Computed values

r²SCAN with HSE06 band edges gives a substitutional carbon impurity at the oxygen site (CO) in two-layer pseudowollastonite (CaSiO3) (frac. coords [0.11, 0.31, 0.75], Wyckoff symbol 8f) (remark: further charges may be stable) a zero phonon line (electron capture at charge +1) of 3.44 eV, a relaxation energy (electron capture at charge +1) of 1.31 eV, a mean phonon energy (electron capture at charge +1) of 94 meV, a lower bound on the Huang Rhys factor (electron capture at charge +1) of 14.0, a classical barrier to nonradiative capture (electron capture at charge +1) of 0.87 eV and an emission peak if radiative (electron capture at charge +1) of 2.13 eV.